Calculated properties

* NaGaGeSe4 (I-4): GAM conduction-band effective mass 0.29 m_e
* CsRb(O2)2 (C2/m): DFT-r2SCAN conduction-band effective mass 2.10 m_e
* Na<sub>3</sub>Mn<sub>2</sub>InS<sub>6</sub> (P-1, No. 2): DFT-r2SCAN conduction-band effective mass 2.10 m_e
* Mg<sub>2</sub>CdSn<sub>3</sub>O<sub>6</sub> (Cm, No. 8): DFT-r2SCAN conduction-band effective mass 0.29 m_e
* ordered Cs<sub>1.5</sub>Rb<sub>0.5</sub>TlBr<sub>3</sub> (C2/m, No. 12): r2SCAN+rVV10 conduction-band effective mass 0.64 m_e
* ordered KMg<sub>0.5</sub>Zn<sub>0.5</sub>As (P-4m2, No. 115): MS2 conduction-band effective mass 0.13 m_e
* CdAlRhO<sub>4</sub> (P4<sub>1</sub>22, No. 91): DFT-r2SCAN conduction-band effective mass 0.44 m_e
* BaRuZnH<sub>6</sub> (P312, No. 149): DFT-r2SCAN conduction-band effective mass 1.20 m_e
* KAlPo<sub>2</sub> (I4/mcm, No. 140): r2SCAN+rVV10 conduction-band effective mass 0.31 m_e
* AgPuS<sub>2</sub> (P2<sub>1</sub>/m, No. 11): DFT-r2SCAN conduction-band effective mass 8.30 m_e
* Cs2As2O5 (P1): DFT-r2SCAN conduction-band effective mass 1.10 m_e
* Na2SrZn2O4 (C2/m): DFT-r2SCAN conduction-band effective mass 0.41 m_e
* LiAlC (P63/mmc): DFT-PBEsol conduction-band effective mass 0.32 m_e
* C<sub>13</sub>H<sub>15</sub>NO<sub>6</sub> (P-1, No. 2): r2SCAN+rVV10 conduction-band effective mass 17.00 m_e
* C<sub>2</sub>N<sub>2</sub>O<sub>6</sub>S<sub>2</sub> (C2/c, No. 15): rVV10 conduction-band effective mass 3.10 m_e
* MnCrI<sub>4</sub> (C2/m, No. 12): r2SCAN+U+rVV10 conduction-band effective mass 0.90 m_e
* AgH<sub>4</sub>Te (C2/m, No. 12): r2SCAN+rVV10 conduction-band effective mass 1.10 m_e
* K<sub>2</sub>InTiBr<sub>6</sub> (P-1, No. 2): r2SCAN+U+rVV10 conduction-band effective mass 9.60 m_e
* C<sub>13</sub>H<sub>14</sub>ClN<sub>3</sub>O<sub>3</sub> (P-1, No. 2): r2SCAN+rVV10 conduction-band effective mass 25.00 m_e
* CaAuO2 (C2/m): DFT-r2SCAN conduction-band effective mass 0.45 m_e
* AgNCO (P2<sub>1</sub>/m, No. 11): HISS conduction-band effective mass 1.64 m_e
* ZrTeBrI (R3m): HSE06+D3(BJ) conduction-band effective mass 0.83 m_e
* CuY<sub>3</sub>N<sub>2</sub>S<sub>2</sub> (P-4m2, No. 115): DFT-r2SCAN conduction-band effective mass 1.86 m_e
* Ba<sub>2</sub>Ag<sub>2</sub>SeTeH<sub>2</sub> (P4mm, No. 99): HISS+SOC conduction-band effective mass 0.26 m_e
* CaMgMo<sub>2</sub>N<sub>6</sub> (P1, No. 1), -2% biaxial strain parallel to (010): DFT-PBEsol (remark: doubtful: it relaxed to a cell whose proportions differ from the given one's by over 8%) conduction-band effective mass 0.71 m_e
* ordered ZrPtGe<sub>0.5</sub>Sn<sub>0.5</sub> (R3m, No. 160): HLE17 conduction-band effective mass 0.88 m_e
* BiAm<sub>3</sub>Sn<sub>4</sub>O<sub>14</sub> (R-3m, No. 166): DFT-r2SCAN conduction-band effective mass 6.80 m_e
* Ba(ClO<sub>3</sub>)<sub>2</sub> (Fdd2, No. 43): DFT-r2SCAN conduction-band effective mass 3.20 m_e
* CuAuGa<sub>2</sub>S<sub>4</sub> (I-4, No. 82): DFT-r2SCAN conduction-band effective mass 0.15 m_e
* C<sub>18</sub>H<sub>15</sub>FO (Pc, No. 7): r2SCAN+rVV10 conduction-band effective mass 22.00 m_e
* CoMn<sub>2</sub>O<sub>4</sub> (P4<sub>1</sub>, No. 76): r2SCAN+U conduction-band effective mass 1.90 m_e
* Li<sub>3</sub>TeSe<sub>3</sub>Cl (R3m, No. 160): r2SCAN+rVV10 conduction-band effective mass 0.42 m_e